## BaCaFeF7 [P2/c], (010) surface, ending in half a plane of F over 2 F
r²SCAN+U results
filled surface states above valence top: 0.30 eV
empty surface states below conduction bottom: 0.18 eV
tensile surface stress averaged over directions: 0.5 N/m

## (111̄)-oriented LiCoF₄ surface [P2₁/c], outermost layer F, subsurface LiCoF₂
r²SCAN+U results
filled surface states above valence top: 0.86 eV
empty surface states below conduction bottom: 0.32 eV
tensile surface stress averaged over directions: 0.1 N/m

## (001)-oriented K₆Co₂O₇ surface [P2₁/c], outermost layer O, subsurface K and CoO
r²SCAN+U results
filled surface states above valence top: 0.41 eV
tensile surface stress averaged over directions: 0.4 N/m

## (101̄4)-oriented calcite-type nickel(II) carbonate surface, outermost layer O, subsurface NiCO
r²SCAN+U results
filled surface states above valence top: 0.44 eV
empty surface states below conduction bottom: 0.37 eV
tensile surface stress averaged over directions: 1.7 N/m